First-principles data

[r²SCAN+rVV10] CaSn2 (space group R-3m), temperature: 1050, phases: both: enthalpy of fusion at 1050 K from ab initio molecular dynamics = 52.2 kJ/mol, AIMD relative volume change from crystal to melt at 1050 K = -2.5 %, liquid density at 1050 K from ab initio molecular dynamics = 4.85 g/cm3, average atomic diffusion coefficient in the melt at 1050 K from ab initio molecular dynamics = 1.7 10⁻⁵ cm²/s, N(E_F) (liquid, 1050 K, AIMD) = 0.47 per eV and atom, volume of the crystal at 1050 K from ab initio molecular dynamics = 32.48 Å3/atom